r²SCAN gives Cu2CdSiSeS3 [Cm, monoclinic] (remark: signs depend on the cell's orientation) a piezoelectric charge constant (d31) of 1.6 pC/N, a piezoelectric charge constant (d32) of -2.3 pC/N, a piezoelectric charge constant (d33) of 1.4 pC/N and a piezoelectric charge constant (d35) of -0.1 pC/N.
r2SCAN+U and HSE06 gives SrNi2V2O8 [I41cd, tetragonal] (remark: signs depend on the cell's orientation) a piezoelectric charge constant (d15) of -4.4 pC/N, a piezoelectric charge constant (d31) of 0.4 pC/N and a piezoelectric charge constant (d33) of -5.4 pC/N.
r2SCAN and HSE06 predicts that Co(IO3)2 [P21] (remark: signs depend on the cell's orientation) has a piezoelectric charge constant (d14) of -4.5 pC/N, a piezoelectric charge constant (d16) of -37.0 pC/N, a piezoelectric charge constant (d21) of 1.2 pC/N, a piezoelectric charge constant (d22) of -46.4 pC/N, a piezoelectric charge constant (d23) of 5.9 pC/N and a piezoelectric charge constant (d25) of -2.4 pC/N.
r²SCAN gives Zn8TeSe7 [F-43m, cubic] (remark: signs depend on the cell's orientation) a piezoelectric charge constant (d14) of 0.6 pC/N.
r2SCAN+rVV10 and r2SCAN gives CdZnSe2 [Pmn21, orthorhombic] (remark: signs depend on the cell's orientation) a piezoelectric charge constant (d15) of 5.9 pC/N, a piezoelectric charge constant (d24) of 6.8 pC/N, a piezoelectric charge constant (d31) of 2.1 pC/N, a piezoelectric charge constant (d32) of 2.6 pC/N and a piezoelectric charge constant (d33) of -4.6 pC/N.
r²SCAN predicts that ZrTi2O6 [P1, triclinic] (remark: signs depend on the cell's orientation) has a piezoelectric charge constant (d31) of -0.9 pC/N, a piezoelectric charge constant (d32) of 1.6 pC/N, a piezoelectric charge constant (d33) of 0.0 pC/N, a piezoelectric charge constant (d34) of 1.3 pC/N, a piezoelectric charge constant (d35) of -1.9 pC/N and a piezoelectric charge constant (d36) of 0.9 pC/N.
r2SCAN+rVV10 and r2SCAN gives ZnInGaTeSe3 [P1, triclinic] (remark: signs depend on the cell's orientation) a piezoelectric charge constant (d21) of 0.1 pC/N, a piezoelectric charge constant (d22) of 0.4 pC/N, a piezoelectric charge constant (d23) of -0.3 pC/N, a piezoelectric charge constant (d24) of -2.7 pC/N, a piezoelectric charge constant (d25) of -4.2 pC/N and a piezoelectric charge constant (d26) of 0.7 pC/N.
r2SCAN+rVV10 and r2SCAN gives Sr4GeTe5 [I4, tetragonal] (remark: signs depend on the cell's orientation) a piezoelectric charge constant (d14) of 15.6 pC/N, a piezoelectric charge constant (d15) of -52.8 pC/N, a piezoelectric charge constant (d31) of -1.1 pC/N and a piezoelectric charge constant (d33) of -0.7 pC/N.
r²SCAN predicts that Zr2FePdBi2 [I-42d, tetragonal] (remark: signs depend on the cell's orientation) has a piezoelectric charge constant (d14) of 16.9 pC/N and a piezoelectric charge constant (d36) of 38.4 pC/N.
r²SCAN gives half-Heusler HoNiBi (remark: signs depend on the cell's orientation) a piezoelectric charge constant (d14) of 4.2 pC/N.
r²SCAN predicts that Zn3SeS2 [Cc] (remark: signs depend on the cell's orientation) has a piezoelectric charge constant (d31) of 0.5 pC/N, a piezoelectric charge constant (d32) of 0.5 pC/N, a piezoelectric charge constant (d33) of -1.0 pC/N and a piezoelectric charge constant (d35) of 0.0 pC/N.
r²SCAN gives Ta3Sb(PO4)6 [R3] (remark: signs depend on the cell's orientation) a piezoelectric charge constant (d11) of -4.5 pC/N, a piezoelectric charge constant (d14) of -3.0 pC/N, a piezoelectric charge constant (d15) of 3.2 pC/N, a piezoelectric charge constant (d22) of -6.9 pC/N, a piezoelectric charge constant (d31) of -1.8 pC/N and a piezoelectric charge constant (d33) of 2.8 pC/N.